formula, space group, theory, remark, total spin moment per formula unit [μB]
Tm2CuO4, Cmce, r2SCAN+U, 4f moments left out, 0.00
TiWO5, Cmcm, r2SCAN, -, 0.00
Ti2Co3Al2, R3m, HSE06, another spin order may be lower, 6.30
Cu2Al3SbTe4, I-4m2, r2SCAN, -, 0.00